DFT results

Crystal, Space group, Functional, Result
BaSrPuN3, C2/c, r2SCAN meta-GGA, magnitude of CQ(Sr) 62.9 MHz; highest nuclear quadrupole resonance frequency of strontium 10.5 MHz
GaGeSr, "P3m1, no. 156", r2SCAN meta-GGA, magnitude of CQ(Ga) 0.856 MHz; highest nuclear quadrupole resonance frequency of gallium 0.428 MHz; electric field gradient (EFG) Vzz at germanium nuclei -2.04 ×10²¹ V/m²; asymmetry parameter η of the Ge EFG tensor 0.00; magnitude of CQ(Ge) 9.66 MHz; highest nuclear quadrupole resonance frequency of germanium 1.61 MHz
HfMg4Sc, "P4/mmm, no. 123", r2SCAN meta-GGA, magnitude of CQ(Hf) 816 MHz; highest nuclear quadrupole resonance frequency of hafnium 174 MHz
Mn4TaZn, "F-43m, no. 216", r2SCAN meta-GGA, magnitude of CQ(Mn) 29.3 MHz; highest nuclear quadrupole resonance frequency of manganese 8.20 MHz; electric field gradient (EFG) Vzz at zinc nuclei -0.65 ×10²¹ V/m²; asymmetry parameter η of the Zn EFG tensor 0.00; magnitude of CQ(Zn) 1.90 MHz; highest nuclear quadrupole resonance frequency of zinc 0.571 MHz